Simulation summary

## Pd2InGa (P63/mmc)
r2SCAN results
volume of the conventional unit cell: 137.2 Å³
number of formula units Z: 2
volume per atom: 17.15 Å³

## LaSi$_{2}$NbO$_{8}$ (I$\bar{4}$m2, tetragonal)
SevenNet-0 (machine-learned potential) results
conventional cell volume (Z = 2): 292.0 Å³

## ScCdGa (P$\bar{6}$m2, hexagonal)
LDA results
cell volume: 55.08 Å³
number of atoms in the cell: 3

## Ga$_{2}$Al$_{5}$As$_{5}$P$_{2}$ (R3m, rhombohedral)
PET-OMat-S (machine-learned potential) results
cell volume (hexagonal axes): 957.2 Å³
number of formula units Z: 3
volume per atom: 22.79 Å³

## Ag4Cu (Immm)
HSE06 results
volume of the conventional unit cell: 166.8 Å³
number of formula units Z: 2

## Rb$_{2}$GaTaSe$_{3}$S$_{2}$ (C2, monoclinic)
r²SCAN+rVV10 results
volume of the conventional unit cell: 1061 Å³
number of atoms in the cell: 36

## VMnNiIr (Pmmm)
r2SCAN results
volume of the unit cell: 51.08 Å³
number of formula units Z: 1

## Ti$_{7}$MnAl$_{24}$ (Pm$\bar{3}$m, cubic)
r2SCAN results
unit cell volume (Z = 1): 494.1 Å³
volume per atom: 15.44 Å³

## Ca$_{3}$PdSn$_{3}$Ge$_{2}$ (P$\bar{6}$2m, hexagonal)
r2SCAN results
cell volume V (9 atoms): 213.3 Å³

## Fe$_{2}$WCSn (P4/mmm, tetragonal)
HSE06 results
unit cell volume: 67.70 Å³
number of atoms in the cell: 5

## FrNaH$_{2}$ (P4/nmm, tetragonal)
PBEsol results
conventional cell volume (Z = 2): 179.8 Å³
volume per atom: 22.47 Å³

## Fe$_{5}$Cu$_{3}$ (R$\bar{3}$m, rhombohedral)
EAM (force field) results
cell volume (hexagonal axes): 285.4 Å³
number of formula units Z: 3
volume per atom: 11.89 Å³

## PtCo$_{3}$Ga$_{4}$ (R3, rhombohedral)
r2SCAN results
unit-cell volume (hexagonal axes, Z = 3): 313.1 Å³

## Ba$_{5}$SiO$_{4}$Cl$_{6}$ (C2/c, monoclinic)
r2SCAN results
volume of the unit cell: 1598 Å³
number of formula units Z: 4
volume per atom: 24.97 Å³

## Zr$_{3}$TiZn$_{2}$N$_{2}$ (Pm, monoclinic)
PBEsol results
unit cell volume: 119.0 Å³
number of formula units Z: 1

## CrMnSe$_{2}$ (P$\bar{3}$m1, trigonal)
PBE results
remark: not the ground state
volume of the unit cell (Z = 1): 73.86 Å³

## inverse spinel Cd$_{2}$SnO$_{4}$ (Imma, orthorhombic)
r2SCAN results
unit cell volume (28 atoms): 394.7 Å³
volume per atom: 14.10 Å³

## RbSnBr$_{3}$ (Pna2$_{1}$, orthorhombic)
r²SCAN+rVV10 results
cell volume V: 718.4 Å³
number of formula units Z: 4

## HfV2H4 (I41/a)
BLYP results
unit cell volume (Z = 4): 238.7 Å³
volume per atom: 8.526 Å³

## Hf$_{2}$Rh$_{5}$PtB (I4mm, tetragonal)
r2SCAN results
unit-cell volume (Z = 2): 257.9 Å³

## Nb5Mo3 (Pmm2)
r2SCAN results
volume of the conventional unit cell: 135.9 Å³
number of atoms in the cell: 8

## InSeF (C2/m, monoclinic)
HSE06+D3(BJ) results
unit cell volume (12 atoms): 246.2 Å³
volume per atom: 20.52 Å³

## Ta$_{2}$Cr$_{2}$C$_{3}$ (R$\bar{3}$m, rhombohedral)
PBEsol results
cell volume V (hexagonal axes): 221.6 Å³
number of formula units Z: 3

## Mg4ZrAg5 (P4/mmm)
PET-OMat-S (machine-learned potential) results
unit cell volume: 188.9 Å³
number of atoms in the cell: 10